Calculations on CsCuTe4 [P212121] with DFT (r2SCAN) yield an electronic dielectric permittivity ε_el (r2SCAN meta-GGA) of 13.69. With DFT (r2SCAN), we obtain for As2BaBe2 [P-3m1] an electronic dielectric permittivity ε_el (r2SCAN meta-GGA) of 10.52.